Crystal	Space group	Case	Theory	Remark	Result
AgPtAsS2	Cmc21	-	r2SCAN meta-GGA	-	mean Bader atomic volume of silver 20.7 Å^3; mean Bader atomic volume of platinum 18.0 Å^3; mean Bader atomic volume of arsenic 16.2 Å^3; mean Bader atomic volume of sulfur 21.0 Å^3
Ti2STe3	Pm	Bi substituting for Te (site 2 of 3), 1 in 12	r2SCAN+D3(BJ)	-	average DOS within approximately ±0.4 eV of the Fermi level 0.432 states/eV per atom
strontium scandium sulfide SrSc2S4	Pnma	point defect Cl_S, site 4c at 0.38 0.25 0.53, in the growth that favours it most	r2SCAN with HSE06 band edges	-	formation energy at the VBM for charge state +1 -1.46 eV; formation energy at the VBM for charge state 0 0.84 eV
rubidium indium hafnium fluoride RbInHfF6	P-31c	-	r2SCAN meta-GGA	-	density of states effective mass for electrons 1.2 m_e; electron effective density of states (Nc) at 300 K 3.5e+19 cm⁻³; gap to the next-higher conduction band 2.08 eV; mh 1.2 m_e; effective hole mass for density of states calculations 1.5 m_e; NV (300 K) 4.7e+19 cm⁻³
La5Co2Te	Fmmm	I substituting for Te, 1 in 4	DFT (PBEsol)	doubtful: the cells may differ in a second way, such as a distortion that only some of them made, so their differences needn't come from the stated change	a-axis lattice constant 11.15 Å; b-axis length 11.10 Å; c-axis lattice parameter 13.65 Å; average distance from the dopant site to its 10 nearest neighbors 3.445 Å; change in cell volume per atom 0.712 %
intermetallic TiPd4Al	C2/m	-	r2SCAN meta-GGA	-	small-sphere absorption in water over the 400–700 nm range 13 μm²/μm³; small-sphere absorption in water over the 700–1350 nm range 5.7 μm²/μm³
Hf2TiNi3PdAs4	Pm	-	HSE06 hybrid DFT	-	calculated fundamental gap including spin–orbit effects 0.00 eV
lithium iridium boride LiIrB	Fddd	-	r2SCAN meta-GGA	-	mean Bader charge on lithium atoms 0.87 e; mean Bader charge on iridium atoms -0.91 e; mean Bader charge on boron atoms 0.05 e